At the DFT-HSE06 level, the (100) BaAgGa3 surface (I4mm) (d_slab = 6.7 Å) (remark: doubtful) shows a density of states within about 0.2 eV of the Fermi level of 0.575 states/eV per atom.
At the DFT-r2SCAN level, the (110) Sc2SiSe surface (Cmcm) (d_slab = 7.6 Å) shows a density of states within about 0.2 eV of the Fermi level of 0.750 states/eV per atom.
According to rev-vdW-DF2, Ag3HF2 (P-3m1) (on the lattice of Na3HF2) has a density of states within about 0.2 eV of the Fermi level of 0.098 states/eV per atom.
At the DFT-PBEsol level, the (100) surface of Ti3Sn (I4/mmm) (8.0 Å film) shows a density of states within about 0.2 eV of the Fermi level of 1.195 states/eV per atom.
At the DFT-r2SCAN level, Sn7C (P-43m) shows a density of states within about 0.2 eV of the Fermi level of 0.281 states/eV per atom.
According to DFT-r2SCAN, ScTiSnN (P-6m2) has a density of states within about 0.2 eV of the Fermi level of 0.479 states/eV per atom.
At the DFT-PBEsol level, CaCo2Sb2 (I4/mmm) shows a density of states within about 0.2 eV of the Fermi level of 0.583 states/eV per atom, a spin polarisation near the Fermi level of 11.39 % and a largest spin moment on one atom of 0.674 μB.
At the DFT-r2SCAN level, Ca3PdGa3Ge2 (P-62m) ((0001) plane strained biaxially by +3%, remaining dimensions unchanged) shows a density of states within about 0.2 eV of the Fermi level of 0.307 states/eV per atom, an energy relative to the unstrained cell of 15.19 meV/atom and a mean in-plane stress, positive in tension of 3.869 GPa.
At the DFT-PBEsol level, the (11-20) surface of SrNiGe2 (R-3m) (8.0 Å film) shows a density of states within about 0.2 eV of the Fermi level of 0.607 states/eV per atom.
At the DFT-PBEsol level, La2Ni2Zn (Immm) shows a density of states within about 0.2 eV of the Fermi level of 0.827 states/eV per atom, a Drude plasma energy (mean over directions) of 3.571 eV and a resistivity times mean free path, ρλ (mean over directions) of 13.93 10⁻¹⁶ Ω m².
According to MS-B86bl, InSe2 (P-3m1) has a density of states within about 0.2 eV of the Fermi level of 0.630 states/eV per atom and a mean Fermi velocity of 5.831 10⁵ m/s.
According to r2SCAN+rVV10+SOC, Pb2TiNbO6 (P4/mmm) has a density of states within about 0.2 eV of the Fermi level of 0.287 states/eV per atom.
At the mBEEF level, NbRuIrMo (Pmmm) (in the unit cell of NbRuIrCo) shows a density of states within about 0.2 eV of the Fermi level of 0.856 states/eV per atom and a mean Fermi velocity of 6.191 10⁵ m/s.
According to DFT-HSE06, the (0001) Sc4Pd2Ag surface (R-3m) (d_slab = 7.4 Å) has a density of states within about 0.2 eV of the Fermi level of 0.495 states/eV per atom.
According to SCAN+rVV10, RbAgGaF6 (C2) (remark: doubtful: the average over energy may be far from the value at the Fermi level itself, and can even change the other way) has a density of states within about 0.2 eV of the Fermi level of 0.612 states/eV per atom.
At the r2SCAN+SOC level, the (100) Sr2SnSb2 surface (P4/mbm) (d_slab = 12.3 Å) (remark: doubtful) shows a density of states within about 0.2 eV of the Fermi level of 0.217 states/eV per atom.
At the DFT-PBEsol level, CaGeN (P4/nmm) shows a density of states within about 0.2 eV of the Fermi level of 0.170 states/eV per atom, a Drude plasma energy (mean over directions) of 5.529 eV, a Drude plasma energy (in the basal plane) of 6.642 eV, a Drude plasma energy (along c) of 1.859 eV, a resistivity times mean free path, ρλ (mean over directions) of 17.79 10⁻¹⁶ Ω m² and a resistivity times mean free path, ρλ (in the basal plane) of 12.57 10⁻¹⁶ Ω m².
At the WC level, AlB (R-3m) shows a density of states within about 0.2 eV of the Fermi level of 0.194 states/eV per atom and a mean Fermi velocity of 12.98 10⁵ m/s.
According to DFT-HSE06, ordered Hf0.5Zr0.5Ni2 (F-43m) has a density of states within about 0.2 eV of the Fermi level of 0.438 states/eV per atom.
According to rVV10, ZrSnSe3Te (P3m1) (in the unit cell of ZrPtSe3Te) has a density of states within about 0.2 eV of the Fermi level of 0.289 states/eV per atom.
At the DFT-PBEsol level, Li5AgCu4 (Cmmm) shows a density of states within about 0.2 eV of the Fermi level of 0.319 states/eV per atom.
According to DFT-PBEsol, the (11-20) surface of La2Y3 (R-3m) (7.2 Å film) has a density of states within about 0.2 eV of the Fermi level of 1.627 states/eV per atom.
According to DFT-PBEsol, TiNiGa (P-62m) (-0.5% biaxial strain in the (10-10) plane) has a density of states within about 0.2 eV of the Fermi level of 0.665 states/eV per atom, an energy relative to the unstrained cell of 0.560 meV/atom and a mean in-plane stress, positive in tension of -1.418 GPa.
At the DFT-HSE06 level, SnGe3 (P-4m2) (+1% biaxial strain in the (001) plane, other dimensions held) shows a density of states within about 0.2 eV of the Fermi level of 0.014 states/eV per atom.